DFT results

hybrid DFT (HSE06) run on Ti(SeO3)2 (P21/c), V on Ti's site finished: (+/0) donor level above the valence band = 1.35 eV, (+/0) donor level below the conduction band = 2.68 eV, (0/−) acceptor level above the valence band = 2.48 eV, (0/−) acceptor level below the conduction band = 1.55 eV
PBE0 run on β-silicon nitride, complex formed by a vacancy on the silicon sublattice and an oxygen interstitial defect (remark: v_Si–O_i(+2) can rearrange into a lower defect; v_Si–O_i(0) can rearrange into a lower defect; v_Si–O_i can rearrange into a lower defect) finished: (2+/0) transition level above the valence band = 1.30 eV
r2SCAN+rVV10 with HSE06 band edges run on Janus SnSeS (P3m1, no. 156), vacancy on the sulfur sublattice (remark: further charges may be stable) finished: (2+/+) double donor level above the valence band = 0.82 eV, (2+/+) double donor level below the conduction band = 0.80 eV, (+/0) donor level above the valence band = 0.87 eV, (+/0) donor level below the conduction band = 0.76 eV
DFT (r2SCAN) run on monoclinic hafnium oxide, complex formed by aluminum substituting for hafnium and sulfur substituting for oxygen (remark: Al_Hf–S_O(+7) has rearranged away from the named sites; the host may rearrange around Al_Hf–S_O(+7); Al_Hf–S_O(+7) may not be converged; the host may rearrange around Al_Hf–S_O(+5); Al_Hf–S_O(+5) may not be converged; a level of Al_Hf–S_O may be missing) finished: (7+/5+) transition level above the valence band = -0.22 eV
DFT (r2SCAN) run on amorphous O₀.₆₆₆₇Hf₀.₁₆₆₇Si₀.₁₆₆₇, lead substituting for hafnium, mean value for the sites sampled (remark: the same calculation in HSE06 failed its lab check; a learned potential made the glass) finished: (+/0) donor level above the valence band = 0.07 eV, (0/−) acceptor level above the valence band = 1.66 eV, (−/2−) double acceptor level above the valence band = 1.31 eV, (0/2−) transition level above the valence band = 1.49 eV
hybrid DFT (HSE06) run on PtSnTe (Pca21), I on Te's site (remark: further charges may be stable) finished: (+/0) donor level above the valence band = 0.17 eV, (+/0) donor level below the conduction band = 0.00 eV
DFT (r2SCAN) run on wurtzite gallium nitride, complex formed by sulfur substituting for nitrogen and tin substituting for gallium (remark: at or just beyond a band edge in HSE06) finished: (+/0) donor level above the valence band = 2.63 eV
DFT (r2SCAN) run on fluorite calcium fluoride, complex formed by lanthanum substituting for calcium and oxygen substituting for fluorine finished: (+/0) donor level above the valence band = 1.88 eV
DD-RSH-CAM run on monoclinic aluminum niobate, tungsten substituting for niobium (remark: further charges may be stable) finished: (+/0) donor level above the valence band = 4.66 eV, (+/0) donor level below the conduction band = 1.98 eV
r2SCAN with HSE06 band edges run on tetragonal Ba₂HfO₄ (I4/mmm, no. 139), samarium substituting for barium (remark: further charges may be stable; 4f levels left out) finished: (+/0) donor level above the valence band = 4.76 eV, (+/0) donor level below the conduction band = 0.09 eV
r2SCAN+rVV10 with HSE06 band edges run on rhombohedral SrCaTeSe (R3m, no. 160), vacancy on the strontium sublattice finished: (−/2−) double acceptor level above the valence band = 0.79 eV, (−/2−) double acceptor level below the conduction band = 1.63 eV
DD-RSH-CAM run on rooseveltite (bismuth arsenate), molybdenum substituting for arsenic (remark: further charges may be stable) finished: (+/2−) transition level above the valence band = 4.13 eV, (+/2−) transition level below the conduction band = 1.69 eV, (2−/3−) triple acceptor level above the valence band = 5.70 eV, (2−/3−) triple acceptor level below the conduction band = 0.12 eV
PBE0 run on alpha-quartz silica (P3₂21, no. 154), complex formed by sulfur substituting for oxygen and a potassium interstitial defect (remark: S_O–K_i(+2) is lower with its parts further apart; S_O–K_i(+1) is lower with its parts further apart) finished: (2+/+) double donor level above the valence band = 0.94 eV
r2SCAN with HSE06 band edges run on CdZn4Se5 (R3m), interstitial Se finished: (+/0) donor level above the valence band = 0.36 eV, (+/0) donor level below the conduction band = 1.54 eV
r2SCAN+rVV10 with HSE06 band edges run on monoclinic Bi₂Se₃ (bismuth selenide) (C2/m, no. 12), zirconium substituting for bismuth, atomic position 4i: 0.23, 0, 0.7 finished: (+/0) donor level above the valence band = 0.84 eV, (+/0) donor level below the conduction band = 0.00 eV
hybrid DFT (HSE06) run on hexagonal MoTe₂ (molybdenum ditelluride) (P6̄m2, no. 187), iodine substituting for tellurium, Wyck. 2h, x/a = 1/3, y/b = 2/3, z/c = 0.08 finished: (+/0) donor level above the valence band = 0.88 eV, (+/0) donor level below the conduction band = 0.40 eV, (0/−) acceptor level above the valence band = 1.25 eV, (0/−) acceptor level below the conduction band = 0.02 eV